AuLaSrSi<sub>3</sub> (space group Fmmm)
functional: DFT (r2SCAN)
Si 3p electron count per atom (filled states): 3.1
centre of gravity of the occupied Si 3p states with respect to the Fermi energy: -3.38 eV

green phase CuTm₂BaO₅
functional: r2SCAN+U
Ba 5p electron count per atom (filled states): 5.9
occupied Ba 5p band center relative to the valence band maximum: -10.91 eV
Tm 5d electron count per atom (filled states): 1.3
occupied Tm 5d band center relative to the valence band maximum: -2.79 eV
Cu 3d electron count per atom (filled states): 9.2
occupied Cu 3d band center relative to the valence band maximum: -3.54 eV

Ru<sub>3</sub>BaO<sub>9</sub> (space group P2<sub>1</sub>/m)
functional: DFT (r2SCAN)
Ba 5p electron count per atom (filled states): 5.9
centre of gravity of the occupied Ba 5p states with respect to the Fermi energy: -11.04 eV
Ru 4d electron count per atom (filled states): 5.6
centre of gravity of the occupied Ru 4d states with respect to the Fermi energy: -4.76 eV
O 2p electron count per atom (filled states): 4.8
centre of gravity of the occupied O 2p states with respect to the Fermi energy: -3.75 eV

VTiCa<sub>2</sub>O<sub>6</sub> (space group C2/m)
functional: r2SCAN+U
Ti 3d electron count per atom (filled states): 1.9
occupied Ti 3d band center relative to the valence band maximum: -4.51 eV
V 3d electron count per atom (filled states): 2.9
occupied V 3d band center relative to the valence band maximum: -3.79 eV
O 2p electron count per atom (filled states): 5.1
occupied O 2p band center relative to the valence band maximum: -3.55 eV

Tc<sub>2</sub>AcO<sub>8</sub>I (space group P-3m1)
functional: DFT (r2SCAN)
O 2p electron count per atom (filled states): 4.6
occupied O 2p band center relative to the valence band maximum: -3.56 eV
I 5p electron count per atom (filled states): 5.3
occupied I 5p band center relative to the valence band maximum: -0.23 eV

Sc5Rh6Al (space group Immm)
functional: DFT (r2SCAN)
Sc 3d electron count per atom (filled states): 1.8
centre of gravity of the occupied Sc 3d states with respect to the Fermi energy: -2.84 eV
Rh 4d electron count per atom (filled states): 8.4
centre of gravity of the occupied Rh 4d states with respect to the Fermi energy: -3.00 eV
Al 3p electron count per atom (filled states): 2.3
centre of gravity of the occupied Al 3p states with respect to the Fermi energy: -3.58 eV

MnNa<sub>2</sub>GeF<sub>6</sub> (space group R3)
functional: r2SCAN+U
F 2p electron count per atom (filled states): 5.7
occupied F 2p band center relative to the valence band maximum: -4.53 eV

La<sub>6</sub>Ge<sub>2</sub>PSe<sub>3</sub> (space group C2/m)
functional: r2SCAN+rVV10
La 5d electron count per atom (filled states): 1.9
La 4f electron count per atom (filled states): 0.2
centre of gravity of the occupied La 4f states with respect to the Fermi energy: -1.94 eV
Ge 4s electron count per atom (filled states): 1.3
centre of gravity of the occupied Ge 4s states with respect to the Fermi energy: -7.47 eV
Ge 4p electron count per atom (filled states): 3.0